Computed values

Calculations on amorphous Ca70La30 with r²SCAN (remark: a learned potential made the glass; some cells are partly ordered) yield a Kubo-Greenwood resistivity at 300 K of 166 μΩ cm.
With r²SCAN, we obtain for W-Ni-P-B glass (25 at.% Ni, 25 at.% P and 17 at.% B, balance W) (remark: a learned potential made the glass) a Kubo-Greenwood resistivity at 300 K of 225 μΩ cm.